Computed values

With r2SCAN, we obtain for Co4NiRu in P-6, hexagonal a cell volume (6 atoms) of 67.74 Å³ and a volume per atom of 11.29 Å³. With r2SCAN+rVV10, we obtain for LaVF6 in R-3 a cell volume (hexagonal axes, Z = 3) of 281.5 Å³. With PBEsol, we obtain for magnesium aluminum oxide in Cmcm, orthorhombic a cell volume of 239.9 Å³ and a number of atoms in the cell of 28. Calculations on MoRu in P-6m2, hexagonal with PBEsol yield a cell volume of 28.64 Å³ and a number of formula units Z of 1. With PBEsol, we obtain for O6SnSrTi2 in P4mm, tetragonal a cell volume of 121.0 Å³ and a number of atoms in the cell of 10. With HSE06+D3(BJ), we obtain for AlGaS3 in Cmc21, orthorhombic a cell volume (20 atoms) of 375.4 Å³. With LDA, we obtain for Ca6GeO2Si in Fm-3m, cubic a cell volume of 779.0 Å³ and a number of atoms in the cell of 40. Calculations on GePtSe2Te2 in P-1, triclinic with r2SCAN+rVV10 (remark: doubtful: it relaxed to a cell whose proportions differ from the given one's by over 8%) yield a cell volume of 297.5 Å³ and a number of atoms in the cell of 12. Calculations on HSi in R-3m, rhombohedral with LDA yield a cell volume (hexagonal axes) of 174.5 Å³ and a number of formula units Z of 6. Calculations on Ti4N in Pm-3m with PET-OMAD-S (machine-learned potential) yield a cell volume of 70.03 Å³ and a number of atoms in the cell of 5. With MACE-MPA-0 (machine-learned potential), we obtain for Cl2La2OPb2S3 in Pm, monoclinic a cell volume of 323.3 Å³ and a number of formula units Z of 1. Calculations on Al5As4In2Sb3 in R3m, rhombohedral with HSE06 yield a cell volume (hexagonal axes, 42 atoms) of 1138 Å³.